Calculated properties

| crystal | space group | system | theory | unpaired electron count at charge +1 | unpaired electron count at charge 0 |
|---|---|---|---|---|---|
| ordered Cd0.25Zn0.75Se | #115 | Se interstitial (Se_i) | r2SCAN+rVV10 with HSE06 band edges | 1 | 0.00 |